A copper antisite on the magnesium site (Cu_Mg) in Cu2MgSnTe4 in I-42m, No. 121 (growth conditions giving the lowest defect formation energy) was studied in r²SCAN+rVV10 with HSE06 band edges, where its E_form (E_F at midgap) equals -0.01 eV.
Within r²SCAN with HSE06 band edges, a tin self-interstitial (Sn_i) in Ba2Sn in Pnma, No. 62 (growth conditions giving the lowest defect formation energy) (remark: further charges may be stable) is found to have an E_form (E_F at midgap) of 1.70 eV.
S on O's site in smithsonite (ZnCO3) in R-3c (in the growth that favours it most) was studied in r²SCAN with HSE06 band edges (remark: further charges may be stable), where its E_form (E_F at midgap) equals 2.16 eV.
Al on Si's site in BaSi7N10 in Pc (site 2a at 0.11 0.38 0.36, in the growth that favours it most) was studied in r²SCAN with HSE06 band edges (remark: further charges may be stable), where its E_form (E_F at midgap) equals 0.35 eV.
A carbon dopant on an oxygen site (C_O) in AgBi3O2(PO4)2 in P1, No. 1 (lattice site 1a (0.21 0.51 0.73), host decomposition products as atomic reservoirs) was studied in r²SCAN with HSE06 band edges (remark: further charges may be stable), where its E_form (E_F at midgap) equals 10.33 eV.
Within r²SCAN with HSE06 band edges, a sulfur antisite on the aluminum site (S_Al) in chalcopyrite AgAlS2 (growth conditions giving the lowest defect formation energy) is found to have an E_form (E_F at midgap) of 2.30 eV.
Within r²SCAN+rVV10 with HSE06 band edges, a tin dopant on an arsenic site (Sn_As) in InAsSe3 in C2/m, No. 12 (growth conditions giving the lowest defect formation energy) (remark: further charges may be stable) is found to have an E_form (E_F at midgap) of 0.51 eV.
Within r²SCAN+rVV10 with HSE06 band edges, a nitrogen dopant on a sulfur site (N_S) in Cu2Al2Te3S in C2, No. 5 (growth conditions giving the lowest defect formation energy) is found to have an E_form (E_F at midgap) of 1.73 eV.
As vacancy in ZnGaAsS in R3m (in the growth that favours it most) was studied in r²SCAN with HSE06 band edges (remark: further charges may be stable), where its E_form (E_F at midgap) equals 2.38 eV.
Within r²SCAN with HSE06 band edges, Tm on Cu's site in Cu2HfTe2S in C2/m (site 4i at 0.05 0 0.14, in the growth that favours it most) is found to have an E_form (E_F at midgap) of 2.20 eV.
Within r²SCAN+rVV10 with HSE06 band edges, a missing rubidium atom (v_Rb) in Rb2PtCl6 in Fm-3m, No. 225 (growth conditions giving the lowest defect formation energy) (remark: further charges may be stable) is found to have an E_form (E_F at midgap) of 2.21 eV.
An oxygen self-interstitial (O_i) in CdZn4O5 in I-4m2, No. 119 (growth conditions giving the lowest defect formation energy) was studied in r²SCAN with HSE06 band edges (remark: further charges may be stable), where its E_form (E_F at midgap) equals 2.45 eV.